First-principles data

palladium nitrate in P21/c, C(O) defect, 4e site (0.33, 0.19, 0.96) by HSE06 -> (0/+) CTL above the VBM 0.32 eV, donor ionization energy (0/+) 3.22 eV, acceptor ionization energy (−/0) 2.14 eV, (−/0) CTL below the CBM 1.40 eV
Y2NiS in Cmcm by r²SCAN -> rigidity modulus 44.4 GPa, E 114 GPa, Poisson's ratio 0.28, volumetric mass density 5.34 g cm⁻³, bulk modulus 86.7 GPa, universal anisotropy index A^U 0.57
Ag3TaS4 in P-43m, H(i) defect by r²SCAN+rVV10 with HSE06 band edges (remark: further charges may be stable) -> (−/+) CTL above the VBM 1.45 eV, (−/+) CTL below the CBM 1.33 eV
La2Ge3 in Immm by r²SCAN -> width of the hyperbolic region 0.00 eV, average interband ε₂ between 800 and 2500 nm 33